DFT results

1. ordered Mg0.5Hg0.5Se [No. 156], selenium monovacancy (V_Se), at (0, 0, 0.63), Wyckoff 1a: DD-RSH-CAM transition level above valence band (+2/0) 1.19 eV, transition level below conduction band (+2/0) 0.43 eV